{"formula": "tetragonal SrVP", "sg": "No. 129", "xc": "r²SCAN+rVV10", "elastic constant (C11) [GPa]": 88.3, "elastic constant (C12) [GPa]": 35.0, "elastic constant (C13) [GPa]": 17.2, "elastic constant (C33) [GPa]": 57.5, "elastic constant (C44) [GPa]": 11.7, "elastic constant (C66) [GPa]": 54.1}
{"formula": "orthorhombic Sr3Ni6Sb4P2", "sg": "No. 71", "xc": "DFT (r2SCAN)", "electrons per atom (filled shells, Ni 3d)": 9.0, "band centre from the Fermi level (filled shells, Ni 3d) [eV]": -2.05, "electrons per atom (filled shells, Sb 5s)": 1.7, "band centre from the Fermi level (filled shells, Sb 5s) [eV]": -9.99, "electrons per atom (filled shells, Sb 5p)": 3.9, "band centre from the Fermi level (filled shells, Sb 5p) [eV]": -3.49}
{"formula": "trigonal LaPbSbO6", "sg": "No. 149", "case": "(11-20)-plane biaxial strain: +2%, cell clamped out of plane", "xc": "DFT-PBEsol", "energy relative to the unstrained cell [meV/atom]": 9.465, "mean in-plane stress, positive in tension [GPa]": 4.891}
{"formula": "tetragonal Y2TaPd9", "sg": "No. 123", "xc": "DFT (r2SCAN)", "permittivity at 633 nm (ε1)": 13, "permittivity at 633 nm (ε2)": 38}
{"formula": "monoclinic MgSiAsP", "sg": "No. 9", "case": "p-type transport", "xc": "r²SCAN + spin-orbit coupling", "highest power factor over relaxation time (with a coefficient of at least 100 microvolt per K, 300 K) [×10¹⁰ W/(m K² s)]": 28}
{"formula": "orthorhombic CaAu2Ga", "sg": "No. 62", "xc": "DFT (r2SCAN)", "quadrupole coupling size (Ga) [MHz]": 23.9, "highest NQR line (Ga) [MHz]": 12.0}
{"formula": "tetragonal La2MgBi", "sg": "No. 123", "xc": "r²SCAN+rVV10", "formation energy [eV/atom]": -0.7}
{"formula": "hexagonal ordered Hf0.5Ti0.5B2", "sg": "No. 191", "xc": "DFT (r2SCAN)", "states at Fermi level with spin-orbit coupling [per eV per atom]": 0.11, "cohesive energy with spin-orbit coupling [eV/atom]": 6.99}
{"formula": "orthorhombic YMnAlS4", "sg": "No. 74", "xc": "DFT (r2SCAN)", "mean on site force constant (Y) [N/m]": 153, "mean on site force constant (Mn) [N/m]": 56, "mean on site force constant (Al) [N/m]": 163, "mean on site force constant (S) [N/m]": 119}
{"formula": "orthorhombic TaRuNiCu", "sg": "No. 47", "xc": "r²SCAN+rVV10", "volume [Å³/atom]": 13}
{"formula": "monoclinic (NH4)2SO3·H2O", "sg": "No. 14", "xc": "r²SCAN+rVV10", "formation energy [eV/atom]": -0.8, "experimental value": "formation enthalpy -284.22 kcal/mol for (NH4)2SO3(H2O) (298 K)"}
{"formula": "hexagonal LaNi3Ga2", "sg": "No. 191", "xc": "DFT (r2SCAN)", "colour CIELAB (L*)": 73, "colour CIELAB (a*)": 8, "colour CIELAB (b*)": 1, "colour CIELAB (C*)": 8}
{"formula": "Cs3CaCd2F9", "sg": "P-3m1", "xc": "DFT (r2SCAN)", "computed least direct gap [eV]": 5.28}
{"formula": "orthorhombic C5H5Br2N", "sg": "No. 29", "xc": "r²SCAN+rVV10 shifted to the HSE06 gap", "refractive index at long wavelengths": 1.85, "electronic permittivity": 3.41, "refractive index at 589 nm": 1.91, "birefringence at long wavelengths": 0.292, "birefringence at 589 nm": 0.343, "Abbe number": 19}
{"formula": "trigonal Zn8S5Se2Te", "sg": "No. 156", "xc": "PET-OMAD-S (machine-learned potential)", "remark": "without LO-TO splitting", "highest zone-center phonon [cm-1]": 332}
{"formula": "monoclinic AgZnInSe3", "sg": "No. 8", "case": "(010) facet, AgZnInSe3 termination above AgZnInSe3, from the bulk band edges", "xc": "r²SCAN+rVV10", "surface ionization energy [eV]": 5.3}
{"formula": "LaIrF7", "sg": "P21/c", "xc": "DFT (r2SCAN)", "distance to the next valence band of its spin [eV]": 0.00}
{"formula": "tetragonal CsRb2CuO2", "sg": "No. 139", "xc": "r²SCAN+rVV10", "electron effective mass [m_e]": 0.50}
{"formula": "monoclinic PdPt5Zn6", "sg": "No. 10", "xc": "DFT (r2SCAN)", "resistivity times mean free path along worst axis [×10⁻¹⁶ Ω m²]": 16.5}
{"formula": "film of tantalum diboride (0001) on ScAlN2(010) [wurtzite (10-10)]", "xc": "r²SCAN+rVV10", "shortest distance across [Å]": 2.15, "interface dipole [eV]": 3.07}
{"formula": "As in place of Si at the interface of ScSi(010) on Si(001)", "case": "1.69×10¹⁴ per cm²", "xc": "DFT (r2SCAN)", "remark": "a lone dopant may differ; an idealized interface; this method failed its lab check", "partition energy (inside ScSi less inside Si) [eV]": -1.12}
{"formula": "BaSr(CO3)2", "sg": "C2/c", "xc": "DFT (r2SCAN)", "energy above hull [meV/atom]": 15, "cohesive energy [eV/atom]": 6.05, "density [g/cm³]": 3.94}
{"formula": "tetragonal Mg2ZrAg", "sg": "No. 123", "xc": "DFT (r2SCAN)", "log moment slope with log volume": 1.42, "hydrostatic bulk modulus [GPa]": 69.1}
{"formula": "tetragonal SrCrF4", "sg": "No. 140", "xc": "r²SCAN+U", "site moments (Cr) [μB]": 3.07}